monoclinic Ca1 N4 Sr1 (space group C2) was studied in r2SCAN meta-GGA, where its cell volume equals 168.3 Å³ and its number of formula units Z equals 2.
Within r2SCAN+rVV10, monoclinic Ir2 O7 V1 (space group C2/c) is found to have a cell volume of 409.2 Å³ and a number of formula units Z of 4.
Cd2SSe (space group R3m) was studied in PBE+D3, where its cell volume (hexagonal axes, 12 atoms) equals 326.8 Å³.
Within DFT (PBE), monoclinic Ge1 O2 S2 Si1 (space group C2) is found to have a cell volume of 239.4 Å³ and a number of formula units Z of 2.
Within r2SCAN meta-GGA, tetragonal Na1 Pb1 (space group P4/mmm) is found to have a cell volume (Z = 1) of 55.76 Å³.
monoclinic Ge2 Si1 Sn3 (space group Cm) was studied in PET-OMat-S (machine-learned potential), where its cell volume (12 atoms) equals 350.4 Å³.
rhombohedral Mg2 Ni3 Si1 (space group R3̄m) was studied in SG4, where its cell volume (hexagonal axes) equals 232.2 Å³ and its number of formula units Z equals 3.
Within MACE-MPA-0 (machine-learned potential), Sn6SiO8 (space group P63mc) is found to have a cell volume (30 atoms) of 575.2 Å³.
tetragonal Au2 O2 Sr1 (space group I4₁/amd) was studied in DFT (PBEsol), where its cell volume equals 340.8 Å³, its number of formula units Z equals 4 and its volume per atom equals 17.04 Å³.
Within r2SCAN meta-GGA, calcite LuBO₃ (space group R3̄c) is found to have a cell volume (hexagonal axes, Z = 6) of 337.8 Å³ and a volume per atom of 11.26 Å³.
orthorhombic Ag1 Al1 Hg2 Te4 (space group Pmn2₁) was studied in HSE06+D3, where its cell volume equals 500.3 Å³ and its number of formula units Z equals 2.
WO2F (space group Imma) was studied in r2SCAN+rVV10, where its cell volume equals 229.4 Å³ and its number of atoms in the cell equals 16.
hexagonal B2 Dy1 Fe3 (space group P6/mmm) was studied in PET-OMat-S (machine-learned potential), where its cell volume (6 atoms) equals 67.37 Å³.
hexagonal B2 Ir1 (space group P6₃/mmc) was studied in r2SCAN meta-GGA, where its cell volume equals 56.97 Å³ and its number of atoms in the cell equals 6.
Within r2SCAN+D3(BJ), monoclinic Pt1 Te4 Ti1 (space group P2/m) is found to have a cell volume (6 atoms) of 161.0 Å³ and a volume per atom of 26.83 Å³.
Within DFT (PBEsol), triclinic Cl1 I1 P1 Sb1 Sr4 (space group P1) is found to have a cell volume (Z = 3) of 829.9 Å³ and a volume per atom of 34.58 Å³.
L12 Fe₃Ni was studied in PET-OMat-S (machine-learned potential), where its cell volume (Z = 1) equals 46.35 Å³.
SnBi4Se7 (space group P-3m1) was studied in r2SCAN+rVV10, where its cell volume equals 343.7 Å³, its number of atoms in the cell equals 12 and its volume per atom equals 28.64 Å³.
Within r2SCAN meta-GGA, tetragonal Ag1 Sr2 (space group I4/mcm) is found to have a cell volume of 458.7 Å³ and a number of formula units Z of 4.
Within r2SCAN meta-GGA, monoclinic Cl1 N2 O4 Yb1 (space group Pc) is found to have a cell volume (16 atoms) of 286.7 Å³.
Within DFT (PBEsol), tetragonal Rh1 V7 (space group I4/mmm) is found to have a cell volume of 206.2 Å³ and a number of atoms in the cell of 16.
Within DFT-LDA, rhombohedral Cd1 F6 Rh1 (space group R3̄) is found to have a cell volume (hexagonal axes) of 285.2 Å³ and a number of formula units Z of 3.
Within DFT-LDA, beta-InSe is found to have a cell volume of 222.3 Å³ and a number of formula units Z of 4.
Within DFT (PBEsol), orthorhombic Ba1 Ga2 In1 Zn1 (space group F222) is found to have a cell volume of 459.7 Å³, a number of atoms in the cell of 20 and a volume per atom of 22.99 Å³.
Within AM05, tetragonal Mo1 Pt1 Ti2 (space group P4/mmm) is found to have a cell volume of 60.73 Å³ and a number of atoms in the cell of 4.
tetragonal Li3 Pd4 (space group I4/mmm) was studied in r2SCAN+rVV10, where its cell volume equals 181.2 Å³ and its number of formula units Z equals 2.
rhombohedral Ge1 Mn3 (space group R3̄m) was studied in HSE06 hybrid DFT (remark: doubtful), where its cell volume (hexagonal axes, 12 atoms) equals 203.8 Å³.
Within DFT (PBEsol), cubic ordered LiTa₀.₅Nb₀.₅O₃ (space group Fm3̄m) is found to have a cell volume (40 atoms) of 484.8 Å³.
tetragonal Ba1 Li7 Zn1 (space group P4/mmm) was studied in r2SCAN meta-GGA, where its cell volume (9 atoms) equals 222.1 Å³ and its volume per atom equals 24.68 Å³.
monoclinic Au2 Ga1 Mg2 (space group C2/m) was studied in PET-OMat-S (machine-learned potential), where its cell volume equals 194.4 Å³ and its number of atoms in the cell equals 10.
hexagonal Ag1 Cu2 (space group P6₃/mmc) was studied in PET-OMat-S (machine-learned potential), where its cell volume (Z = 2) equals 84.78 Å³.
Within HSE06 hybrid DFT, orthorhombic Cr2 O8 Sn1 Te1 (space group Cmmm) is found to have a cell volume of 258.5 Å³ and a number of atoms in the cell of 24.